{"compound": "Sn3O4", "space_group": "No. 14", "system": "temp. 300 K", "method": "r2SCAN+rVV10", "cubic forces at classical thermal displacements percent of harmonic": 16, "four phonon percent of heat carrying phonons scattering": 5, "tunnelling percent of conductivity": 2}
{"compound": "MgSe", "space_group": "No. 176", "system": "temp. 300 K", "method": "r2SCAN+rVV10", "cubic forces at classical thermal displacements percent of harmonic": 22, "four phonon percent of heat carrying phonons scattering": 15, "tunnelling percent of conductivity": 2}
{"compound": "VSrKO4", "space_group": "No. 19", "system": "temp. 300 K", "method": "r2SCAN", "cubic forces at classical thermal displacements percent of harmonic": 16, "four phonon percent of heat carrying phonons scattering": 16, "tunnelling percent of conductivity": 28}
{"compound": "Ca2LiSiN3", "space_group": "No. 14", "system": "temp. 600 K", "method": "r2SCAN", "cubic forces at classical thermal displacements percent of harmonic": 20, "four phonon percent of heat carrying phonons scattering": 15, "tunnelling percent of conductivity": 39}